{"formula": "cubic Mg₄As₂O", "sg": "Fd3̄m", "xc": "r²SCAN", "density ρ [g/cm^3]": 3.19, "E_compound − E_competing phases [meV per atom]": 475, "E_coh [eV/atom]": 3.15, "DOS at E_F [per eV per atom]": 0.45}
{"formula": "MoSeS/WTeS vdW heterojunction", "xc": "r2SCAN+rVV10 with HSE06 band edges", "remark": "this method failed a lab check: barrier for holes", "band offset VBM(WTeS) − VBM(MoSeS) [eV]": 0.253}
{"formula": "BaAu2ZnIn", "sg": "I-4m2", "xc": "r²SCAN", "D(E_F) [per eV per atom]": 0.51}
{"formula": "Sc4P3Se", "sg": "Cmmm", "xc": "r²SCAN", "intrinsic resistivity at 300 K [μΩ-cm]": 15}
{"formula": "cubic SrTiO₃ (100) deposited on hexagonal MoSe₂ (0001)", "xc": "r2SCAN+rVV10", "W_sep [J/m^2]": 0.52, "minimum distance across the interface d_min [Å]": 2.92, "interface dipole potential [eV]": 0.29}
{"formula": "cubic MgAu₇", "sg": "Fm3̄m", "xc": "r²SCAN", "λ at the reflectance dip [nm]": 510, "R at the reflectance dip [%]": 43}
{"formula": "F-43m SiGe(110) on Pnma CaTiO3(100), fit 2", "xc": "r2SCAN+rVV10", "W_sep [J/m^2]": 1.76, "minimum distance across the interface d_min [Å]": 1.72, "interface dipole potential [eV]": 1.36}
{"formula": "Zn(N3)2", "sg": "C2", "xc": "r²SCAN", "strongest IR peak position [cm-1]": 2223, "IR intensity of the most intense mode [km/mol]": 1691, "total infrared absorption intensity [km/mol]": 4184, "ω_LO,max [cm-1]": 2291}
{"formula": "tetragonal RbK₂VSe₄", "sg": "I4̄2m", "xc": "r2SCAN+rVV10", "m_h* (ab plane) [m_e]": 1.3, "c-axis hole mass m_h,c [m_e]": 1.2}
{"formula": "tetragonal Ba₂ScO₃F", "sg": "I4mm", "xc": "r²SCAN", "remark": "signs depend on the cell's orientation", "r33 (electronic contribution) [pm/V]": -0.52, "r51 (electronic contribution) [pm/V]": -0.23, "r13 (electronic contribution) [pm/V]": -0.22}
{"formula": "tetragonal Hf₂PdSb₃", "sg": "P4̄m2", "xc": "r²SCAN", "D(E_F) [per eV per atom]": 0.45}
{"formula": "Zr₅Ge₂.₂₅Ir₀.₇₅", "sg": "P6₃/mcm", "case": "chemically disordered alloy", "xc": "r²SCAN", "ΔE_f [eV/atom]": -0.8}
{"formula": "orthorhombic titanium monoboride (TiB)", "sg": "Pnma", "case": "+4.5% axial strain in the [100] direction", "xc": "HSE06", "computed E_g [eV]": 0.0, "experiment": "unstrained TiB (Pnma): band gap = 0 eV (a metal, no gap)"}
{"formula": "orthorhombic Bi₂O₂(SeO₄)", "sg": "Ccce", "case": "native oxygen interstitial", "xc": "r2SCAN with HSE06 band edges", "remark": "further charges may be stable", "number of unpaired electrons in the +2 charge state": 2, "number of unpaired electrons in the +1 charge state": 1, "number of unpaired electrons in the 0 charge state": 0.00, "number of unpaired electrons in the -2 charge state": 0.00}
{"formula": "tetragonal Ni₂TeO₆", "sg": "P4₂/mnm", "xc": "r2SCAN+U", "net magnetic moment μ [μ_B/atom]": 0.2}
{"formula": "monoclinic NiCrSe₄", "sg": "P2/m", "xc": "r2SCAN+rVV10", "V_zz at the Ni nucleus [×10²¹ V/m²]": 1.79, "EFG asymmetry parameter η at the Ni site": 0.07, "abs(C_Q) for Ni [MHz]": 7.02, "Ni NQR frequency ν_NQR (highest line) [MHz]": 3.51, "V_zz at the Cr nucleus [×10²¹ V/m²]": 0.98, "EFG asymmetry parameter η at the Cr site": 0.07}